| Formula | Space group | Functional | Result |
|---|---|---|---|
| orthorhombic Zn2PN3 | Cmc21, No. 36 | DFT (r2SCAN) | αe 0.783; e⁻ polaron binding energy 66 meV; polaronic electron mass 0.38 m_0; valence-band Fröhlich constant 1.32; h⁺ polaron binding energy 112 meV; m* (hole polaron) 1.1 m_0 |
| orthorhombic BaSc2S4 | Pnma, No. 62 | DFT (r2SCAN) | αe 1.40; e⁻ polaron binding energy 60 meV; polaronic electron mass 0.80 m_0; valence-band Fröhlich constant 1.70; h⁺ polaron binding energy 74 meV; m* (hole polaron) 1.2 m_0 |
| monoclinic SrCaLaSbO6 | Pc, No. 7 | DFT (r2SCAN) | αe 2.55; e⁻ polaron binding energy 155 meV; polaronic electron mass 1.1 m_0; average energy of the polar longitudinal-optic modes 59 meV |
| Li3Zn2SbO6 | C2/m | DFT (r2SCAN) | αe 2.14; e⁻ polaron binding energy 151 meV; polaronic electron mass 0.65 m_0; average energy of the polar longitudinal-optic modes 68 meV |
| BaCa2Te3 | P-3m1 | r2SCAN+rVV10 and r2SCAN | αe 1.31; e⁻ polaron binding energy 31 meV; polaronic electron mass 0.48 m_0; valence-band Fröhlich constant 1.34; h⁺ polaron binding energy 32 meV; m* (hole polaron) 0.53 m_0 |
| trigonal HgSnS | P3m1, No. 156 | r2SCAN+rVV10 and r2SCAN | αe 0.274; e⁻ polaron binding energy 8.1 meV; polaronic electron mass 0.27 m_0; valence-band Fröhlich constant 0.529; h⁺ polaron binding energy 16 meV |
| monoclinic WO3 | P21/c, No. 14 | DFT (r2SCAN) | αe 2.08; e⁻ polaron binding energy 177 meV; valence-band Fröhlich constant 3.95; h⁺ polaron binding energy 346 meV; average energy of the polar longitudinal-optic modes 84 meV |
| Ba2ZnTe2F2 | P-4m2 | r2SCAN+rVV10 and r2SCAN | αe 1.43; e⁻ polaron binding energy 38 meV; polaronic electron mass 0.38 m_0; valence-band Fröhlich constant 3.16; h⁺ polaron binding energy 88 meV; m* (hole polaron) 4.2 m_0 |
| MgHgS2 | Cm | DFT (r2SCAN) | αe 0.994; e⁻ polaron binding energy 27 meV; polaronic electron mass 0.24 m_0; valence-band Fröhlich constant 2.04; h⁺ polaron binding energy 58 meV; m* (hole polaron) 1.2 m_0 |
| triclinic Cs2Li2TiO4 | P-1, No. 2 | DFT (r2SCAN) | αe 3.70; e⁻ polaron binding energy 144 meV; polaronic electron mass 1.6 m_0; valence-band Fröhlich constant 11.3; average energy of the polar longitudinal-optic modes 37 meV |
| tetragonal Al2TeS2 | I41md, No. 109 | r2SCAN+rVV10 and r2SCAN | αe 0.730; e⁻ polaron binding energy 32 meV; polaronic electron mass 0.52 m_0; valence-band Fröhlich constant 1.69; h⁺ polaron binding energy 75 meV; m* (hole polaron) 3.1 m_0 |
| tetragonal Ca2GeB2O7 | P-421m, No. 113 | DFT (r2SCAN) | αe 2.29; e⁻ polaron binding energy 184 meV; polaronic electron mass 0.93 m_0; average energy of the polar longitudinal-optic modes 78 meV |